We ran isotropic Eliashberg theory in r2SCAN on NO2Sc3 (space group Immm) and found that its r2SCAN-based critical temperature within the isotropic Migdal–Eliashberg formalism is 1.2 K.